Simulation summary

With PET-MAD-S 1.6 (machine-learned potential), we obtain for orthorhombic Cd3ZnS2Te2 (Pmm2, #25) a conventional cell volume of 226.6 Å³ and a number of atoms in the cell of 8. Calculations on In4NAs2Sb (R3m) with DFT-LDA yield a cell volume (hexagonal axes) of 616.2 Å³ and a number of atoms in the cell of 24.